{"formula": "palladium nickel silicide (PdNiSi2)", "sg": "P2_1", "xc": "DFT-PBEsol", "volume of the conventional unit cell (8 atoms) [Å³]": 101.0}
{"formula": "strontium lithium aluminum nitride", "sg": "P-1", "xc": "DFT-r2SCAN", "volume of the conventional unit cell [Å³]": 413.3, "number of atoms in the cell": 36}
{"formula": "PaBi", "sg": "R-3m", "xc": "DFT-r2SCAN", "unit cell volume (hexagonal axes, 6 atoms) [Å³]": 192.9}
{"formula": "barium lead tungsten oxide (BaPbW2O8)", "sg": "I-4m2", "xc": "DFT-HSE06", "conventional cell volume [Å³]": 443.2, "number of atoms in the cell": 24}
{"formula": "Be2Si2NAs3", "sg": "C2", "xc": "DFT-PBEsol", "conventional cell volume [Å³]": 247.9, "number of formula units Z": 2, "volume per atom [Å³]": 15.49}
{"formula": "AgBGeSe4", "sg": "I-4", "xc": "vdW-DF2", "unit cell volume (Z = 2) [Å³]": 367.0}
{"formula": "alpha-TiPt", "xc": "DFT-PBEsol", "cell volume [Å³]": 60.44, "number of formula units Z": 2}
{"formula": "Hf4Si2CN", "sg": "P-3m1", "xc": "optB86b-vdW", "unit cell volume (8 atoms) [Å³]": 120.5}
{"formula": "AlIn3N2PAs", "sg": "P1", "xc": "r²SCAN+D3(BJ)-ATM", "unit cell volume [Å³]": 150.5, "number of atoms in the cell": 8}
{"formula": "LaPt", "sg": "Cmcm", "xc": "DFT (LDA)", "unit cell volume (8 atoms) [Å³]": 189.9, "volume per atom [Å³]": 23.74}
{"formula": "RuCuAl3 intermetallic", "sg": "I4mm", "xc": "DFT-r2SCAN", "conventional cell volume (Z = 2) [Å³]": 135.2}
{"formula": "Ba4Zn2AsPBi2", "sg": "Cm", "xc": "PET-OMat-S (machine-learned potential)", "unit cell volume [Å³]": 694.0, "number of atoms in the cell": 20}
{"formula": "In3AlBi4 intermetallic", "sg": "R3m", "xc": "DFT-PBEsol", "cell volume V (hexagonal axes) [Å³]": 872.7, "number of formula units Z": 3, "volume per atom [Å³]": 36.36}
{"formula": "cesium vanadium sulfide (Cs2VS3)", "sg": "Cmcm", "xc": "r²SCAN+rVV10", "volume of the conventional unit cell (Z = 4) [Å³]": 716.9}
{"formula": "Heusler Ni2MnIn", "xc": "rVV10", "cell volume V [Å³]": 224.8, "number of formula units Z": 4}
{"formula": "palladium nickel germanide (PdNiGe2)", "sg": "P2_1/m", "xc": "DFT-PBE", "unit cell volume (8 atoms) [Å³]": 121.6}
{"formula": "nickel platinum germanide (Ni2PtGe)", "sg": "I4/mcm", "xc": "DFT-r2SCAN", "unit cell volume (Z = 4) [Å³]": 201.0, "volume per atom [Å³]": 12.56}
{"formula": "SrCaAu2 intermetallic", "sg": "Fm-3m", "xc": "DFT (LDA)", "conventional cell volume [Å³]": 379.0, "number of formula units Z": 4}
{"formula": "Ru2Os4Ir intermetallic", "sg": "P6_3/mmc", "xc": "DFT-r2SCAN", "unit cell volume (14 atoms) [Å³]": 194.6}
{"formula": "copper magnesium scandium selenide (Cu3MgScSe4)", "sg": "P-43m", "xc": "DFT-r2SCAN", "unit cell volume [Å³]": 196.7, "number of formula units Z": 1}
{"formula": "magnesium zinc oxide (MgZn2O3)", "sg": "Imm2", "xc": "SevenNet-0 (machine-learned potential)", "cell volume V [Å³]": 148.6, "number of formula units Z": 2}
{"formula": "Ce2Ni4Al3 intermetallic", "sg": "Cmce", "xc": "DFT-r2SCAN", "volume of the conventional unit cell (Z = 4) [Å³]": 572.8, "volume per atom [Å³]": 15.91}
{"formula": "NiAs2O6", "sg": "P-31m", "xc": "r²SCAN+U", "unit cell volume [Å³]": 87.84, "number of formula units Z": 1, "volume per atom [Å³]": 9.760}
{"formula": "indium(II) sulfide", "sg": "R-3m", "xc": "rev-vdW-DF2", "unit cell volume (hexagonal axes, 12 atoms) [Å³]": 321.3}
{"formula": "cobalt titanium telluride (CoTiTe)", "sg": "F-43m", "xc": "DFT (LDA)", "cell volume (12 atoms) [Å³]": 193.2, "volume per atom [Å³]": 16.10}
{"formula": "ordered Ba0.5Ca0.5Mg2SbBi", "sg": "Cm", "xc": "DFT-PBEsol", "volume of the unit cell [Å³]": 613.3, "number of atoms in the cell": 20}
{"formula": "ordered ZnSe0.2Te0.8", "sg": "Imm2", "xc": "Stillinger-Weber (force field)", "unit cell volume (20 atoms) [Å³]": 544.0, "volume per atom [Å³]": 27.20}
{"formula": "ZrHfO4", "sg": "R-3m", "xc": "DFT-PBEsol", "unit cell volume (hexagonal axes) [Å³]": 193.2, "number of formula units Z": 3, "volume per atom [Å³]": 10.73}
{"formula": "bismuth platinum oxide (Bi2PtO6)", "sg": "P2_1/c", "xc": "r²SCAN+rVV10", "unit cell volume [Å³]": 478.8, "number of formula units Z": 4}
{"formula": "lanthanum zinc titanium oxide (La2ZnTi3O10)", "sg": "I-4m2", "xc": "PET-OMat-S (machine-learned potential)", "volume of the conventional unit cell [Å³]": 404.7, "number of atoms in the cell": 32}
{"formula": "nickeline (NiAs)", "sg": "P63/mmc", "xc": "SCAN", "volume of the conventional unit cell [Å³]": 55.00, "number of formula units Z": 2}
{"formula": "scandium hafnium nitride (Sc2HfN)", "sg": "Immm", "xc": "DFT-HSE06", "volume of the unit cell (8 atoms) [Å³]": 145.3, "volume per atom [Å³]": 18.17}